Calculated properties

LaRuGe in P4/nmm | AM05 (remark: doubtful: it includes the strain energy of another functional's geometry) | formation enthalpy -0.7 eV per atom
HfTa2N in P4/nmm | MACE-MPA-0 (machine-learned potential) | formation enthalpy -0.9 eV per atom